r2SCAN+rVV10 predicts that silicon barium oxide glass (Si0.74Ba0.26O1.74) (remark: a learned potential made the glass) has a mean Born charge (Ba) of 2.59 e, a mean Born charge (O) of -1.73 e and a mean Born charge (Si) of 3.16 e.

r2SCAN+U gives Mn1 Ni2 O24 P6 Ti3 (R3) an electron density of states mass of 13 m_e, an effective density of conduction states at 300 K of 1.1e+21 per cm³, a distance to the next conduction band of its spin of 0.00 eV, a hole density of states mass of 22 m_e, an effective density of valence states at 300 K of 2.6e+21 per cm³ and a distance to the next valence band of its spin of 0.00 eV.

r2SCAN meta-GGA gives Cl3 La3 O6 W1 (P63/m) an electrons per atom (filled shells, O 2p) of 4.8, a band centre from the valence band top (filled shells, O 2p) of -2.01 eV, an electrons per atom (filled shells, Cl 3p) of 5.4 and a band centre from the valence band top (filled shells, Cl 3p) of -1.53 eV.

r2SCAN meta-GGA gives As1 Fe2 Pd8 (C2/m) a mean Bader basin volume (Fe) of 10.6 Å³, a mean Bader basin volume (Pd) of 15.7 Å³ and a mean Bader basin volume (As) of 14.8 Å³.

HSE06 hybrid DFT predicts that N_O in C16H16O5S (P-1) (site 2i at 0.38 0.75 0.55) has a transition level above valence band (0/-1) of 2.88 eV and a transition level below conduction band (0/-1) of 0.92 eV.

GGA-PBEsol gives LaYTl2Te3S (Pm) a volume of 33 Å³ per atom.

r2SCAN+rVV10 predicts that Cs1 Pa1 S5 Sr2 (Immm) has an electron density of states mass of 10 m_e, an effective density of conduction states at 300 K of 7.9e+20 per cm³, a distance to the next conduction band of 0.01 eV, a hole mass of 1.4 m_e, a hole density of states mass of 4.6 m_e and an effective density of valence states at 300 K of 2.4e+20 per cm³.

r2SCAN meta-GGA gives ordered VIrGe0.5Si0.5 (Pm) a mean electron mass of 0.47 electron masses.

PET-OMat-S (machine-learned potential) gives Fe1 Nb3 Zr1 (R3m) a lowest optical phonon at the zone centre (negative if imaginary) of 144.7 cm⁻¹.

r2SCAN meta-GGA predicts that Ca2 Ir2 P1 (C2/c) has an elastic constant (C11) of 174 GPa, an elastic constant (C12) of 83.5 GPa, an elastic constant (C13) of 98.5 GPa, an elastic constant (C22) of 119 GPa, an elastic constant (C23) of 57.9 GPa and an elastic constant (C33) of 178 GPa.

r2SCAN meta-GGA gives Ba1 F8 Gd1 Na2 (I-4m2) a site moments (Gd) of 6.75 μB and a site moments (F) of -0.11 μB.

r2SCAN meta-GGA gives Mo5 Nb1 Ti2 (I4/mmm) a bulk modulus of 215 GPa.

r2SCAN meta-GGA predicts that Sc8InS4 (I4/m) has a mean interband ε2 from 800 to 2500 nm of 35.

PET-OMAD-S (machine-learned potential) gives In1 Sb1 a mean lattice thermal conductivity at 300 K of 13.87 W/(m K) and a mean lattice thermal conductivity at 300 K with a single isotope of each element of 13.95 W/(m K). In the lab, it shows a thermal conductivity of 16 W/(m K) (300 K, lattice part).

PET-OMat-S (machine-learned potential) gives CoRu7 (Fm-3m) a longitudinal speed of sound in a polycrystal of 6.504 km/s, a transverse speed of sound in a polycrystal of 3.728 km/s and an elastic Debye temperature of 518.7 K.

r2SCAN with HSE06 band edges predicts that Fe on Cu's site in La3CuGeS7 (P63) has an emission width at 300 K (hole capture at charge 0) of 0.35 eV.

HSE06 + spin-orbit coupling predicts that hole transport in Al1 In1 O4 Zn1 (Cmcm) has a highest power factor over relaxation time (with a coefficient of at least 100 microvolt per K, 300 K) of 10 ×10¹⁰ W/(m K² s).

r2SCAN meta-GGA predicts that a (110)-oriented surface of Ba9 Ge4 O1 (I4/m) (terminated by Ba over Ge, from the bulk band edges) has a surface ionization energy of 2.0 eV.

r2SCAN meta-GGA gives La4 O20 Ru2 Sr6 Zn3 (P1) an electron density of states mass of 6.9 m_e, an effective density of conduction states at 300 K of 4.6e+20 per cm³, a distance to the next conduction band of its spin of 0.01 eV, a hole mass of 1.4 m_e, a hole density of states mass of 2.7 m_e and an effective density of valence states at 300 K of 1.1e+20 per cm³.

r2SCAN meta-GGA predicts that Ag1 B1 O2 (Cc) (remark: signs depend on the cell's orientation) has a Pockels coefficient (r13) of 3.88 pm/V, a Pockels coefficient (r33) of 2.87 pm/V, a Pockels coefficient (r23) of -1.94 pm/V, a Pockels coefficient (r42) of -1.31 pm/V, a Pockels coefficient (r11) of 1.04 pm/V and a Pockels coefficient (r53) of 0.80 pm/V.

r2SCAN meta-GGA predicts that Ga4 Ir1 Pd1 Y2 (Amm2) has a resistivity times mean free path along worst axis of 22.2 ×10⁻¹⁶ Ω m².

r2SCAN+U gives Fe1 O3 Sr2 (Immm) a rms displacement along one axis at 298 K (Sr) of 0.076 Å, a rms displacement along one axis at 298 K (Fe) of 0.072 Å and a rms displacement along one axis at 298 K (O) of 0.089 Å.

r2SCAN meta-GGA gives In6 Pd2 Rh1 (P-3m1) a mean Bader charge (Rh) of -1.02 e, a mean Bader charge (Pd) of -0.93 e and a mean Bader charge (In) of 0.48 e.

r2SCAN meta-GGA gives Ru3 Si1 V1 (Cmcm) a unscreened plasma energy of free electrons of 2.94 eV, a least unscreened plasma energy over polarisations of 1.54 eV, a lowest plasmon of 22.13 eV, a sunlight absorbed by an opaque piece of 40 %, a daylight through a 10 nm film of 10 % and a width of hyperbolic range of 0.00 eV.

PET-OMat-S+D3(BJ) (machine-learned potential) predicts that Ag1 Sc1 Se2 (R3m) (+3% uniaxial strain along [0001]) has a volume of 23 Å³ per atom.

r2SCAN + spin-orbit coupling gives holes in Hg2Ge2As3P (C2) (remark: The undoped crystal's own electrons and holes change the coefficient by 10 μV/K or more up to 10¹⁹ per cm³ at 300 K, up to 10¹⁹ at 600 K and up to 10²⁰ at 900 K, and the second set's often at heavier doping and lower temperature too. Those values, of which some even have their sign reversed, hang on the gap, and on giving electrons and holes the same relaxation time. r2SCAN usually makes a gap too narrow. HSE06 gives these bands a gap of 0.04 eV) a highest power factor over relaxation time (with a coefficient of at least 100 microvolt per K, 300 K) of 5.1 ×10¹⁰ W/(m K² s) and a highest power factor over relaxation time (with a coefficient of at least 100 microvolt per K, 600 K) of 23 ×10¹⁰ W/(m K² s).

MACE-MPA-0 (machine-learned potential) predicts that La2Mn2O3Te2 (I4/mmm) (-1.6% biaxial strain in the (100) plane) has an energy relative to the unstrained cell of 4.012 meV/atom and a mean in-plane stress, positive in tension of -2.002 GPa.

r2SCAN + spin-orbit coupling predicts that C17H13NO3 (P-1) has a valence spin splitting of 0.00 meV, a valence spin splitting coefficient α of 0.00 eV Å, a conduction spin splitting of 0.00 meV and a conduction spin splitting coefficient α of 0.00 eV Å.

r2SCAN+rVV10 gives C10H16CoN2O4S4 (P21/c) a quadrupole coupling size (Co) of 147 MHz and a highest NQR line (Co) of 30.1 MHz.

r2SCAN with the coupling to phonons gives Zr2CS MAX phase (P63/mmc) a Sommerfeld coefficient γ in r2SCAN of 1.81 mJ/(mol K²).

r2SCAN meta-GGA gives Ag1 Ga2 La1 Rh1 (P4/nmm) a theoretical band gap of 0.0 eV.

r2SCAN meta-GGA predicts that Na2CS3 (C2/c) has an electron Frohlich coupling of 3.63, an electron polaron binding of 92 meV, an electron polaron mass of 2.2 m_e and a mean longitudinal polar phonon of 24 meV.